LiMn2F7 (C2/c, monoclinic) by HSE → theoretical bandgap 3.33 eV
InB3N2P2 (Pmm2) by PET-OMat-S (machine-learned potential) (remark: doubtful: it includes the strain energy of another functional's geometry) → ΔHf 0.06 eV per atom